Computed values

Calculations on Hf2VO6 (P42/mnm) (double counting: following, bands: pbesol, kelvin: 600) with PBEsol+DMFT at 600 K, paramagnetic yield a DMFT band gap in the paramagnetic phase of 0.6 eV, a largest long-time local moment (z component, paramagnetic DMFT) of 1.00 μB and a maximum root-mean-square z component of the instantaneous local moment in DMFT of 1.52 μB. Calculations on h-MnScO3 (double counting: following, bands: pbesol, kelvin: 600) with PBEsol+DMFT at 600 K, paramagnetic yield a DMFT band gap in the paramagnetic phase of 1.5 eV, a largest long-time local moment (z component, paramagnetic DMFT) of 3.87 μB and a maximum root-mean-square z component of the instantaneous local moment in DMFT of 3.96 μB.